Compound, Space group, Functional, Result
ThHf2O6, P-31m, r²SCAN, volume of the conventional unit cell 127.0 Å³; number of atoms in the cell 9
TaAgAl, #74, HSE06, volume of the conventional unit cell (12 atoms) 195.7 Å³
LaCo3Ni2, #191, r²SCAN, volume of the conventional unit cell 85.74 Å³; number of formula units Z 1
rock salt lutetium(III) nitride, -, PBEsol, volume of the unit cell (8 atoms) 104.5 Å³
PbSnSe2, #166, PET-OMAD-S (machine-learned potential), unit-cell volume (hexagonal axes) 328.6 Å³; number of atoms in the cell 12
LiAlSiO4, #181, r²SCAN+rVV10, cell volume V (Z = 3) 268.8 Å³; volume per atom 12.80 Å³
Co20Al3B6, Fm-3m, r²SCAN, unit cell volume 1124 Å³; number of formula units Z 4
PuTa2O7, C2/m, r²SCAN+U, unit-cell volume 483.6 Å³; number of atoms in the cell 40
Ba2SrSeO6, #225, PET-OMAD-S (machine-learned potential), unit cell volume 580.4 Å³; number of formula units Z 4
monteponite (cadmium monoxide), -, PBE, volume of the unit cell (Z = 4) 109.4 Å³
Ge3TeSe2, #36, r²SCAN+rVV10, conventional cell volume 737.3 Å³; number of atoms in the cell 24
Na4H4ClF7, #8, r²SCAN, unit cell volume (32 atoms) 376.8 Å³
NbSnS2Se2, P-6m2, r²SCAN+D3(BJ), unit cell volume 132.7 Å³; number of atoms in the cell 6; volume per atom 22.12 Å³
HfFeIrTl, F-43m, HISS, cell volume 260.3 Å³; number of formula units Z 4
CaIn2Bi, I-4m2, r²SCAN+rVV10, volume of the unit cell 220.0 Å³; number of atoms in the cell 8
Rb3VTe3Se, R3m, r²SCAN+rVV10, volume of the unit cell (hexagonal axes) 938.2 Å³; number of atoms in the cell 24